Calculated properties

crystal, symmetry, method, mean interatomic distance between yttrium and its 14 nearest neighbouring atoms [Å]
LaYRu2Pb2Si2, P-1, DFT-r2SCAN, 3.317